DFT results

1. rubidium telluride (Rb2Te5) [C2/m]: r2SCAN conventional cell volume 565.1 Å³, number of atoms in the cell 14
2. B2O3 [I213]: HSE06 conventional cell volume (60 atoms) 2635 Å³
3. ordered IrIn0.5Ga0.5 [P4/mmm]: MS-PBEl conventional cell volume (4 atoms) 60.86 Å³
4. C54Nb26TiV26Y [P-3m1]: PBEsol conventional cell volume (Z = 1) 1079 Å³
5. Zr-Cd compound ZrCd2 [I4/mmm]: PBE conventional cell volume (6 atoms) 129.9 Å³
6. CsCO [I4/mmm]: r2SCAN conventional cell volume 259.0 Å³, number of atoms in the cell 12
7. calcite-type AlBO3: r2SCAN conventional cell volume (hexagonal axes) 237.1 Å³, number of formula units Z 6, volume per atom 7.902 Å³
8. ordered Sn0.5Si0.5S2 [P-3m1]: MACE-MPA-0 (machine-learned potential) conventional cell volume 595.4 Å³, number of atoms in the cell 12
9. FeS [P63/mmc]: MACE-MPA-0 (machine-learned potential) conventional cell volume 49.68 Å³, number of formula units Z 2, volume per atom 12.42 Å³
10. nickel boride (Ni2B) [I4/mcm]: r2SCAN+rVV10 conventional cell volume (Z = 4) 101.6 Å³
11. Al2CNTi4 [P-3m1]: r2SCAN conventional cell volume (Z = 1) 107.7 Å³, volume per atom 13.46 Å³
12. Cu-Al compound Cu4Al [Cmmm]: GAM conventional cell volume (Z = 2) 148.0 Å³
13. CaCo2Si3 [I4/mmm]: r2SCAN conventional cell volume (Z = 4) 359.5 Å³, volume per atom 14.98 Å³
14. Ba3Cu6Ge2Si [C2/m]: r2SCAN conventional cell volume (24 atoms) 522.3 Å³, volume per atom 21.76 Å³
15. Ru-Pb compound RuPb2 [I4/mcm]: SevenNet-l3i5 (machine-learned potential) conventional cell volume (12 atoms) 271.4 Å³
16. La-Gd-Y compound LaGdY10 [Cm]: PBEsol conventional cell volume 756.9 Å³, number of atoms in the cell 24
17. ordered Cd0.8Hg0.2Se0.4Te0.6 [R3m]: PBEsol conventional cell volume (hexagonal axes) 956.0 Å³, number of atoms in the cell 30
18. magnesium lead sulfide (MgPb2S3) [P3m1]: AM05 conventional cell volume (12 atoms) 359.9 Å³
19. copper tin oxide (CuSnO2) [P4mm]: LDA conventional cell volume 59.06 Å³, number of atoms in the cell 4
20. barium tantalum iridium boride (BaTaIr5B2) [I4/mmm]: PBE conventional cell volume (36 atoms) 600.1 Å³
21. BaCuAlAs2 [I-4m2]: r2SCAN conventional cell volume 221.1 Å³, number of formula units Z 2, volume per atom 22.11 Å³
22. lanthanum platinum germanide (LaPtGe) [I41md]: PBEsol conventional cell volume 269.2 Å³, number of atoms in the cell 12
23. Sr-Zn-In compound SrZnIn [C2/m]: PET-OMAD-S (machine-learned potential) conventional cell volume 307.1 Å³, number of formula units Z 4
24. Hf2STe3 [P-3m1]: rev-vdW-DF2 conventional cell volume 341.4 Å³, number of formula units Z 2